Crystal	Symmetry	System	Method	Remark	Result
Ag$_2$CdGeTe$_2$Se$_2$	C2, No. 5	-	r2SCAN+rVV10	-	F$_{vib}$(50 K) 20 meV per atom; F$_{vib}$(100 K) 11 meV per atom; F$_{vib}$(200 K) -19 meV per atom; F$_{vib}$(298 K) -61 meV per atom; F$_{vib}$(600 K) -234 meV per atom; F$_{vib}$(1000 K) -522 meV per atom
barium copper vanadium telluride BaCuVTe$_3$	Cmcm, No. 63	-	r2SCAN+rVV10	-	mean Bader charge on barium atoms 1.37 e; mean Bader charge on copper atoms 0.18 e; mean Bader charge on vanadium atoms 1.20 e; mean Bader charge on tellurium atoms -0.92 e
yttrium ruthenium fluoride YRuF$_6$	R$\bar{3}$, No. 148	-	DFT-r2SCAN	-	E$_{hull}$ 81 meV per atom; cohesive energy 5.05 eV/atom; mass density 4.12 g/cm3
InAlN2	I-42d	Tb on In's site	r2SCAN with HSE06 band edges	-	non-4f unpaired-electron count for net charge +1 1; non-4f unpaired-electron count for net charge 0 0.00
rhenium boride Re$_3$B	Cmcm, No. 63	-	DFT-r2SCAN	-	Im ε$_{inter}$ at ħω = 0.5 eV 88; Im ε$_{inter}$ at ħω = 0.75 eV 62; Im ε$_{inter}$ at ħω = 1 eV 42; Im ε$_{inter}$ at ħω = 1.25 eV 36; Im ε$_{inter}$ at ħω = 1.5 eV 35; Im ε$_{inter}$ at ħω = 2 eV 32
gold aluminum silicide AuAlSi$_2$	Pm, No. 6	-	DFT-r2SCAN	-	mass density 6.12 g/cm3; decomposition energy (negative if stable) 45 meV per atom; cohesive energy 4.25 eV/atom; total density of states (TDOS) at E$_F$ 0.16 per eV per atom
La$_4$TeS$_3$	P6$_3$/mmc, No. 194	-	r2SCAN+rVV10	metallic, and in good metals electrons carry most of the heat	bulk-to-shear modulus ratio 1.98; v$_l$ 4.71 km/s; shear-wave speed c$_s$ 2.59 km/s; average acoustic velocity 2.89 km/s; Debye temperature 286 K; minimum lattice thermal conductivity 0.61 W/m-K
zirconium tantalum silicide Zr$_3$TaSi$_2$	Fmm2, No. 42	-	DFT-r2SCAN	-	second-order elastic constant C$_{44}$ 93.9 GPa; second-order elastic constant C$_{55}$ 136 GPa; second-order elastic constant C$_{66}$ 131 GPa